Calculated properties

formula	space group	method	result
Hf4RhCu3	Pmmm	DFT-r2SCAN	average Bader charge of Hf 1.38 e; average Bader charge of Rh -1.87 e; average Bader charge of Cu -1.22 e
Mg14MnCrO16	Pmmm	r²SCAN+U	average Bader charge of Mg 1.74 e; average Bader charge of Mn 1.47 e; average Bader charge of Cr 1.41 e; average Bader charge of O -1.71 e
β-GeBr₄	-	r²SCAN+rVV10	average Bader charge of Ge 1.53 e; average Bader charge of Br -0.38 e
TiTa₃Mo	No. 8	DFT-r2SCAN	average Bader charge of Ti 1.06 e; average Bader charge of Ta -0.09 e; average Bader charge of Mo -0.79 e